Simulation summary

crystal & symmetry & functional & remark & result \\
\hline
Rb3Ta2BS11 & Cc & r2SCAN+rVV10 & - & energy above the convex hull 1 meV/atom; cohesive energy 4.53 eV atom⁻¹; D_calc 3.75 g/cm³; DFT+SOC formation energy -1.039 eV atom⁻¹ \\
CaMn2(PO4)2 & C2/c & r2SCAN+U & - & energy above the convex hull 5 meV/atom; D_calc 3.40 g/cm³ \\
SmNiSb & F-43m & r2SCAN & 4f levels left out & energy above the convex hull 0.0 meV/atom; D_calc 8.32 g/cm³; DFT+SOC formation energy -0.977 eV atom⁻¹ \\
Rb2MgZr2Se6 & C2/m & r2SCAN+rVV10 & - & energy above the convex hull 0.0 meV/atom; cohesive energy 4.46 eV atom⁻¹; D_calc 4.43 g/cm³ \\